Computed values

When the cubic Cs2TeCl6(110)/monoclinic HfS3(001) interface is calculated with r²SCAN+rVV10, the work of interfacial separation is 0.166 J/m^2, the minimum interfacial distance is 3.50 Å and the interface dipole is 0.0616 eV.
We ran r²SCAN+rVV10 on the tetragonal Sn(101)/monoclinic Pt3Si(11-1) interface, lattice match 3 and found that its work of interfacial separation is 2.32 J/m^2, its minimum interfacial distance is 2.62 Å and its contact potential difference is -1.12 eV.
When the cubic SrHg(100)/hexagonal Ru2B3(10-12) interface is calculated with r²SCAN+rVV10, the work of interfacial separation is 2.33 J/m^2, the minimum interfacial distance is 2.80 Å and the contact potential difference is -2.08 eV.
We ran r²SCAN+rVV10 on Pnma GeS(100) on P-3m1 PtS2(0001) and found that its work of interfacial separation is 0.34 J/m^2, its minimum interfacial distance is 3.14 Å and its interface dipole is -0.27 eV.
We ran r²SCAN+rVV10 on the cubic TiN(100)/tetragonal BaAl2Te4(100) interface (remark: this method failed a lab check: work of separation) and found that its work of interfacial separation is 0.331 J/m^2.
When the fcc Co(100)/hexagonal AlN(10-10) interface is calculated with r²SCAN+rVV10 (remark: this method failed a lab check: work of separation), the work of interfacial separation is 2.39 J/m^2.
We ran r²SCAN+rVV10 on the cubic LuNiSb(100)/orthorhombic Ba2PdF6(100) interface and found that its work of interfacial separation is 1.70 J/m^2, its minimum interfacial distance is 2.10 Å and its interface dipole is -0.98 eV.
We ran r²SCAN+rVV10 on the antifluorite Na2O(111)/cubic SrTe(100) interface and found that its work of interfacial separation is 0.40 J/m^2, its minimum interfacial distance is 2.58 Å and its interface dipole is -1.98 eV.
We ran r²SCAN+rVV10 on P4/nmm LaOF(100) on Ia-3 La2O3(110) and found that its work of interfacial separation is 2.02 J/m^2, its minimum interfacial distance is 2.33 Å and its interface dipole is 0.44 eV.
We ran r²SCAN+rVV10 on the hexagonal Co(0001)/B1 MgO(100) interface (remark: this method failed a lab check: work of separation) and found that its work of interfacial separation is 0.91 J/m^2.
We ran r²SCAN+rVV10 on the cubic ZrIr3(100)/tetragonal Ir3Si(101) interface and found that its work of interfacial separation is 5.35 J/m^2, its minimum interfacial distance is 2.38 Å and its contact potential difference is -0.358 eV.
We ran r²SCAN+rVV10 on the hexagonal LaZn5(0001)/rhombohedral FeBO3(0001) interface (remark: this method failed a lab check: work of separation) and found that its work of interfacial separation is 1.88 J/m^2.
When the CaCu5-type ThIr5(10-10)/cubic TiRu(110) interface is calculated with r²SCAN+rVV10, the work of interfacial separation is 4.52 J/m^2, the minimum interfacial distance is 2.36 Å and the contact potential difference is 1.00 eV.
We ran r²SCAN+rVV10 on Cr(110) on HfO2(100) (polar orthorhombic hafnia structure) (remark: this method failed a lab check: a work of adhesion's change between two substrates) and found that its work of separation (WoS) is 2.25 J/m^2, its min(W_sep, 2γ_metal) is 2.25 J/m^2 and its θ_c is 106 degrees.
We ran r²SCAN+rVV10 on the orthorhombic KCuO2(110)/tetragonal BaTiO3(110) interface and found that its work of interfacial separation is 0.428 J/m^2, its minimum interfacial distance is 2.51 Å and its interface dipole is -1.66 eV.
When the cubic Xe(110)/monoclinic Al2O3(100) interface is calculated with r²SCAN+rVV10, the work of interfacial separation is 0.13 J/m^2, the minimum interfacial distance is 3.54 Å and the interface dipole is -0.12 eV.
When R-3 CaSnF6(01-12) on Cm InGa3N4(010) [wurtzite (11-20)] is calculated with r²SCAN+rVV10, the work of interfacial separation is 1.60 J/m^2, the minimum interfacial distance is 1.94 Å and the interface dipole is 0.35 eV.
We ran r²SCAN+rVV10 on the hexagonal Cr2AlC(0001)/D8m W5Si3(101) interface, lattice match 2 and found that its work of interfacial separation is 5.60 J/m^2, its minimum interfacial distance is 2.40 Å and its contact potential difference is 0.0495 eV.
When Cu(001) on NaTaO3(120) (orthorhombic perovskite structure) is calculated with r²SCAN+rVV10 (remark: this method failed a lab check: a work of adhesion's change between two substrates), the work of separation (WoS) is 0.780 J/m^2, the min(W_sep, 2γ_metal) is 0.783 J/m^2 and the θ_c is 128 degrees.
When I-42d ZnSiAs2(100) on I-42d CuInSe2(103) is calculated with r²SCAN+rVV10, the work of interfacial separation is 0.840 J/m^2, the minimum interfacial distance is 2.29 Å and the interface dipole is -0.631 eV.
We ran r²SCAN+rVV10 on the tetragonal ScVO4(100)/tetragonal TlInTe2(110) interface and found that its work of interfacial separation is 0.296 J/m^2, its minimum interfacial distance is 2.77 Å and its interface dipole is 0.472 eV.
When the β-Ta2N(10-10)/orthorhombic AlGaN2(100) [wurtzite (11-20)] interface is calculated with r²SCAN+rVV10 (remark: this method failed a lab check: work of separation), the work of interfacial separation is 3.75 J/m^2.
When the orthorhombic TiGe2(111)/tetragonal Pr2O2Te(102) interface is calculated with r²SCAN+rVV10 (remark: this method failed a lab check: work of separation), the work of interfacial separation is 0.64 J/m^2.
When Pm-3m ScPt(110) on Pm-3m ScPt3(110) is calculated with r²SCAN+rVV10, the work of interfacial separation is 4.05 J/m^2, the minimum interfacial distance is 2.52 Å and the contact potential difference is -1.11 eV.
We ran r²SCAN+rVV10 on the cubic VN(100)/tetragonal MoSi2(001) interface and found that its work of interfacial separation is 1.66 J/m^2, its minimum interfacial distance is 1.81 Å and its contact potential difference is -0.84 eV.
We ran r²SCAN+rVV10 on the Mg(0001)/Sc2Si2O7(110) interface (remark: this method failed its lab check) and found that its work of separation (WoS) is 0.61 J/m^2, its min(W_sep, 2γ_metal) is 0.61 J/m^2 and its θ_c is 94 degrees.
We ran r²SCAN+rVV10 on the orthorhombic Y3Ge5(011)/cubic ZnSe(100) interface (remark: this method failed a lab check: work of separation) and found that its work of interfacial separation is 1.25 J/m^2.
When the Os(0001)/Ru-terminated RuSi(111) interface is calculated with r²SCAN+rVV10, the work of separation (WoS) is 4.15 J/m^2, the min(W_sep, 2γ_metal) is 4.15 J/m^2, the θ_c is 82 degrees and the interlayer distance at the interface is 2.12 Å.
When the D0a Cu3Al(001)/hexagonal SrCuAs(0001) interface is calculated with r²SCAN+rVV10 (remark: this method failed a lab check: work of separation), the work of interfacial separation is 1.18 J/m^2.
When the B3 BeTe(110)/cubic SiGe(110) interface is calculated with r²SCAN+rVV10, the work of separation (WoS) is 1.80 J/m^2, the minimum distance across the interface is 2.23 Å and the interface dipole is -0.59 eV.
When the CuZn(110)/MgTiO3(10−14) interface is calculated with r²SCAN+rVV10 (remark: this method failed a lab check: a work of adhesion's change between two substrates), the work of separation (WoS) is 0.90 J/m^2, the min(W_sep, 2γ_metal) is 0.90 J/m^2 and the θ_c is 116 degrees.
When the rhombohedral Sr2NBr(10-14)/tetragonal AgIn5Se8(001) interface is calculated with r²SCAN+rVV10, the work of interfacial separation is 0.674 J/m^2, the minimum interfacial distance is 2.06 Å and the interface dipole is -1.32 eV.